| Crystal | Space group | Theory | Result |
|---|---|---|---|
| Na2HgSiSe3Te | Cm | DFT-PBEsol | conventional cell volume 434.5 Å³; number of atoms in the cell 16; volume per atom 27.16 Å³ |
| tetragonal HfNi6Sn | P4/mmm | DFT (LDA) | unit-cell volume (8 atoms) 96.50 Å³ |
| trigonal Li2ClBr | P3m1 | DFT (LDA) | unit-cell volume 83.47 Å³; number of formula units Z 1 |
| tetragonal lithium indium ditelluride | I4/mcm | DFT (r2SCAN) | cell volume V 478.6 Å³; number of atoms in the cell 16 |
| cubic holmia | - | DFT (r2SCAN) | unit cell volume (Z = 16) 1166 Å³ |
| tetragonal Rb2PoCl6 | I4/m | DFT-PBEsol | cell volume (18 atoms) 558.5 Å³ |
| cubic MgPbF6 | Fm-3m | PET-MAD-S 1.6 (machine-learned potential) | conventional cell volume (32 atoms) 529.4 Å³ |
| tetragonal MgFe2ZnGe2 | P4/nmm | DFT (r2SCAN) | conventional cell volume (12 atoms) 182.8 Å³; volume per atom 15.23 Å³ |